We ran AM05 on BaAlAsPO₈ (P3m1, #156) and found that its density of states within about 0.4 eV of the Fermi level is 0.529 states/eV per atom.
When Ti₂TaNi₂Al₅ (P4/mbm, #127) is calculated with r²SCAN, the electrons per atom (filled shells, Al 3p) is 2.4 and the band centre from the Fermi level (filled shells, Al 3p) is -3.93 eV.